Task: estimate the r2SCAN+rVV10 result for Na2PbF6 (space group R-3, No. 148).
Answer: cell volume (hexagonal axes, 27 atoms) 389.3 Å³

Task: estimate the r2SCAN result for Cs3AgO2 (space group Ibam, No. 72).
Answer: unit cell volume (Z = 4) 703.2 Å³